Simulation summary

Crystal  Symmetry  Method  Remark  Result  lab value
beta-Fe2O3  -  Boltzmann equation in r2SCAN+U  without scattering by spins  lattice thermal conductivity anisotropy κ_max/κ_min at 300 K (r2SCAN+U, BTE) 1.00; lowest directional κL at 300 K (r2SCAN+U, phonon BTE) 10.28 W/m-K; r2SCAN+U direction-averaged lattice thermal conductivity κL at 300 K 10.28 W/m-K  Fe2O3 (R-3c): thermal conductivity = 15 W/(m K) (298 K)
BaMnTeO6  P312, trigonal  Boltzmann equation in r2SCAN+U  without scattering by spins  lattice thermal conductivity anisotropy κ_max/κ_min at 300 K (r2SCAN+U, BTE) 2.08; lowest directional κL at 300 K (r2SCAN+U, phonon BTE) 4.71 W/m-K; orientation-averaged phonon thermal conductivity at T = 300 K from r²SCAN+U Boltzmann transport calculations 8.10 W/m-K  -
NiVO3  P-1, triclinic  Boltzmann equation in r2SCAN+U  without scattering by spins  lattice thermal conductivity anisotropy κ_max/κ_min at 300 K (r2SCAN+U, BTE) 1.20; lowest directional κL at 300 K (r2SCAN+U, phonon BTE) 11.18 W/m-K; r2SCAN+U direction-averaged lattice thermal conductivity κL at 300 K 12.38 W/m-K  -